According to PBEsol, tetragonal Ti2CuAu3 [P4mm] has a unit cell volume of 93.65 Å³ and a number of atoms in the cell of 6.